Simulation summary

Within r2SCAN+U, the (101) surface plane of CaNiP₂O₇ in P1̄ (outermost layer 2 O, subsurface Ni, from the bulk band edges) is found to have a surface electron affinity χ of 3.61 eV.

The (110) surface plane of Cu₂Al₂TeSe₃ in C2 (outermost layer Cu, subsurface Se, from the bulk band edges) was studied in HSE, where its surface electron affinity χ equals 3.63 eV.

Within r²SCAN, the (010) surface of Ba(PF6)F in P-1 (ending in half a plane of F over F, from the bulk band edges) is found to have a surface electron affinity χ of 1.45 eV.

The (010) surface plane of calcium zirconium sulfide Ca₂ZrS₄ in Pbam (outermost layer S, subsurface Ca, from the bulk band edges) was studied in r²SCAN, where its surface electron affinity χ equals 3.45 eV.

The (101) surface plane of MgBeSi₂P₄ in I4̄ (outermost layer half a layer of Mg, subsurface P and Si, from the bulk band edges) was studied in HSE, where its surface electron affinity χ equals 3.82 eV.

The (001) surface plane of sodium tin selenide Na₄SnSe₄ in P4̄2₁c (14.5 Å film) was studied in rVV10, where its surface electron affinity χ equals 4.23 eV.

Within HISS, the (112̄0) surface plane of BaCdOS in P6₃mc (8.3 Å film) is found to have a surface electron affinity χ of 1.92 eV.

The (011̄) surface plane of BaS₂O₇ in P1̄ (outermost layer O, subsurface S and 2 O, from the bulk band edges) was studied in r²SCAN, where its surface electron affinity χ equals 2.88 eV.

The (100) surface plane of potassium gold oxide KAuO₂ in Cmcm (8.7 Å film) was studied in WC, where its surface electron affinity χ equals 2.66 eV.

Within HSE, the (0001) surface plane of K₃NaP₂O₆F₂ in P3̄m1 (outermost layer half a layer of K, subsurface F, from the bulk band edges) is found to have a surface electron affinity χ of -0.54 eV.

Within r²SCAN, the (101̄4) surface plane of strontium rhodium ruthenium oxide Sr₂RhRuO₆ in R3̄ (outermost layer 2 O, subsurface Sr₂RhRuO₂, from the bulk band edges) is found to have a surface electron affinity χ of 5.09 eV.

The (010) surface plane of Na₂Pd(NO₃)₄ in P2₁/c (outermost layer half a layer of O, subsurface N, 2 O, half a layer of O, O, N, Na, O, Pd, O, Na, N, O, 2 O, 2 O, N, N, 2 O, 2 O and O, from the bulk band edges) was studied in HSE, where its surface electron affinity χ equals 4.68 eV.

Within HSE06+D3(BJ), a sheet of In6TeS2Se3 in Cm (2 layers) (remark: doubtful) is found to have a surface electron affinity χ of 4.13 eV.

Within r²SCAN, the (011̄5) surface plane of hafnium ruthenium antimonide Hf₂Ru₃Sb₂ in R3m (outermost layer Sb, subsurface Ru and Hf, from the bulk band edges) is found to have a surface electron affinity χ of 3.37 eV.

The (121) surface of Y2ZnS4 in Pnma (ending in half a plane of S over S, half a plane of S and S, from the bulk band edges) was studied in r²SCAN, where its surface electron affinity χ equals 3.87 eV.

The (112̄0) surface plane of magnesium zinc nitride MgZn₂N₂ in P3̄m1 (8.3 Å film) was studied in HISS, where its surface electron affinity χ equals 3.69 eV.